Compound & Method & Result \\
\hline
V(110) on AlAs(110) & r²SCAN+rVV10 & shortest film–substrate distance 2.48 Å; interfacial dipole energy 0.974 eV \\
InGaP2(001) [zincblende (100)] on Ba2NF(10-14) & r²SCAN+rVV10 & shortest film–substrate distance 1.85 Å \\
Pnma TiSi(110) on C2/m Ga4GeO8(001) & r²SCAN+rVV10 & shortest film–substrate distance 1.69 Å; interfacial dipole energy -1.24 eV \\
PdTe(10-10) on RhF3(10-14) & r²SCAN+rVV10 & shortest film–substrate distance 2.27 Å; interfacial dipole energy -2.31 eV \\
Ni2Si(100) on BiS2(10-1) & r²SCAN+rVV10 & shortest film–substrate distance 2.17 Å; interfacial dipole energy -0.03 eV \\
P21/m Nb2Se3(10-1) on Fm-3m BaSe(100) & r²SCAN+rVV10 & shortest film–substrate distance 3.34 Å; interfacial dipole energy 0.92 eV \\
Cmcm CrB(010) on Pna21 ZnCl2(010) & r²SCAN+rVV10 & shortest film–substrate distance 2.17 Å; interfacial dipole energy -1.30 eV \\
CoAl(100) on cubic GeTe(100) & r²SCAN+rVV10 & shortest film–substrate distance 2.26 Å; interfacial dipole energy -0.01 eV \\
Fd-3m LiZn(100) on P4/nmm ThOTe(001) & r²SCAN+rVV10 & shortest film–substrate distance 2.78 Å; interfacial dipole energy -1.11 eV \\
GaGeTe(0001) on cubic GeTe(111) & r²SCAN+rVV10 & shortest film–substrate distance 3.38 Å; interfacial dipole energy -0.131 eV \\
V3Si(100) on PbSe(100) & r²SCAN+rVV10 & shortest film–substrate distance 2.40 Å \\
CaCd2As2(0001) on hexagonal CdSe(0001)B, fit 2 & r²SCAN+rVV10 & shortest film–substrate distance 2.62 Å \\
TaO2(100) on t-HfO2(100), fit 2 & r²SCAN+rVV10 & shortest film–substrate distance 1.88 Å; interfacial dipole energy 1.54 eV \\
TaN(11-20) [P-62m] on SrTiO3(100) & r²SCAN+rVV10 & shortest film–substrate distance 1.91 Å \\
DyH2(110) on ScPdSb(110) & r²SCAN+rVV10 & shortest film–substrate distance 2.20 Å; interfacial dipole energy -2.24 eV \\
LaCu2(10-11) on BaSnO3(100) & r²SCAN+rVV10 & shortest film–substrate distance 2.40 Å; interfacial dipole energy -0.665 eV \\
Cu3TaS4(110) on CaNb2O6(010) & r²SCAN+rVV10 & shortest film–substrate distance 1.91 Å \\
P63/mmc Hf2S(0001) on I-42m Cu2CdGeSe4(001) & r²SCAN+rVV10 & shortest film–substrate distance 2.60 Å; interfacial dipole energy 0.02 eV \\
TaN(10-10) [P-6m2] on LiC(101) & r²SCAN+rVV10 & shortest film–substrate distance 2.37 Å; interfacial dipole energy 0.05 eV \\
cubic NbN(100) on AlGaAs2(112) [zincblende (110)] & r²SCAN+rVV10 & shortest film–substrate distance 2.68 Å; interfacial dipole energy -1.78 eV \\
V3B2(100) on InGaZnO4(11-20) & r²SCAN+rVV10 & shortest film–substrate distance 1.91 Å; interfacial dipole energy -0.49 eV \\
Ni3Si(111) on BaMg2Sb2(0001) & r²SCAN+rVV10 & shortest film–substrate distance 2.54 Å; interfacial dipole energy 2.27 eV \\
P6/mmm ZrB2(0001) on R-3m GaGeTe(0001) & r²SCAN+rVV10 & shortest film–substrate distance 2.80 Å; interfacial dipole energy 0.390 eV \\
Co2MnGe(100) on MgO(100) & r²SCAN+rVV10 & shortest film–substrate distance 2.01 Å; interfacial dipole energy 1.76 eV \\
Pd(111) on rhombohedral Al2O3(0001) & r²SCAN+rVV10 & shortest film–substrate distance 2.47 Å; interfacial dipole energy 0.642 eV \\
Ag(111) on Ba3SiO5(112) & r²SCAN+rVV10 & shortest film–substrate distance 2.38 Å; interfacial dipole energy 1.98 eV \\
NbSb2(10-1) on La2SiO5(10-1) & r²SCAN+rVV10 & shortest film–substrate distance 2.26 Å; interfacial dipole energy 0.60 eV \\
W5Si3(100) on ScTaO4(010) & r²SCAN+rVV10 & shortest film–substrate distance 1.99 Å; interfacial dipole energy 0.191 eV \\
ZrB2(0001) on 6H SiC(0001)B & r²SCAN+rVV10 & shortest film–substrate distance 2.44 Å; interfacial dipole energy -0.25 eV \\
ZrSi2(001) on Mg2Si(111) & r²SCAN+rVV10 & shortest film–substrate distance 2.55 Å; interfacial dipole energy 1.23 eV \\
TiIr3(111) on Sr3V2O8(0001) & r²SCAN+rVV10 & shortest film–substrate distance 2.01 Å; interfacial dipole energy 3.73 eV \\
LaTe(100) on Cu3NbS4(110) & r²SCAN+rVV10 & shortest film–substrate distance 2.53 Å \\